Computed values

Fe3Rh3Pd2 (Immm) was studied in r²SCAN+SOC, where its magnetic anisotropy constant equals 0.73 MJ/m³, its magnetic anisotropy energy equals 0.17 meV per magnetic atom, its magnetic anisotropy field equals 1.2 T, its magnetic hardness parameter equals 0.65, its bound on the energy product equals 433 kJ/m³ and its spin magnetisation equals 1.48 T.

A P substitutional on Se (PSe) (site 3 of 4) in TaMo<sub>3</sub>S<sub>4</sub>Se<sub>4</sub> (P1, No. 1) (1 out of 8) was studied in HSE06+D3(BJ) (remark: doubtful: it includes the strain energy of another functional's geometry), where its substitution energy equals 1.50 eV.